Task: estimate the r2SCAN meta-GGA result for Ir on the Pt site in MoPt2-type Pt2W (1 in 18).
Answer: a 2.770 angstrom, lattice parameter b 3.947 angstrom, c 8.310 angstrom, average distance from the dopant site to its 12 nearest neighbors 2.765 angstrom and volume change per atom -0.167 %